Within HSE06, intrinsic part, bands filled at 300 K, SbTe2 (P-3m1) is found to have a spin Hall conductivity σ_SH from the HSE06 hybrid functional of 181 ħ/e S/cm and a HSE06 spin Hall conductivity with spin polarization parallel to the spin current of 63 ħ/e S/cm.
ZrZn (Pm-3m) was studied in HSE06, intrinsic part, bands filled at 300 K, where its spin Hall conductivity σ_SH from the HSE06 hybrid functional equals -405 ħ/e S/cm and its HSE06 spin Hall conductivity with spin polarization parallel to the spin current equals 0 ħ/e S/cm.